First-principles data

formula  space group  system  method  result  measured
Mn6FeOsIr2  I41md  -  r2SCAN  density 11.83 g/cm³; energy above competing phases 49 meV/atom; cohesive energy 4.88 eV/atom; states at Fermi level 0.52 per eV per atom  -
CdMgS2  P3m1  -  r2SCAN  mean electron effective mass 0.23 m_e  -
ThGeMoO7  R3m  -  r2SCAN  net magnetic moment 0.0 μB/atom  -
β-ClNZr  -  -  G0W0 with the Bethe-Salpeter equation (from r2SCAN)  energy of the lowest direct exciton by G0W0 and the Bethe-Salpeter equation 2.86 eV; calculated binding energy of the exciton that the optical gap counts 0.42 eV  -
Li2O3S  Cc  -  MACE-MPA-0 (machine-learned potential)  formation energy -1.9 eV/atom  Li2O3S (phase not stated): formation enthalpy = -1169 kJ/mol, or -2.0193 eV/atom
Hf3MgN4  Pm-3m  -  r2SCAN, for the best-conducting or the mean polarisation  energy of the lowest plasmon for the best-conducting or the mean polarisation 2.74 eV  -
CsRbBr5Cl  P21/m  no spin  r2SCAN+rVV10  density 3.90 g/cm³; cohesive energy 2.44 eV/atom  -
Hf8Pd11  P4/mmm  -  r2SCAN  formation energy -0.7 eV/atom  -